Computed values

## InGa2BP4 [P1, #1]
HSE06 hybrid DFT results
unit-cell volume: 308.1 Å³
number of atoms in the cell: 16
volume per atom: 19.26 Å³

## CsBi2CuBr8 (cesium bismuth copper bromide) [P-1, #2]
r2SCAN+rVV10 results
unit-cell volume (Z = 1): 440.0 Å³

## Sc2STe2 [Cm, #8]
r2SCAN+D3(BJ) results
unit-cell volume: 535.3 Å³
number of atoms in the cell: 20

## KLi3O2 (potassium lithium oxide) [P31m, #157]
r2SCAN+rVV10 results
unit-cell volume: 202.0 Å³
number of formula units Z: 3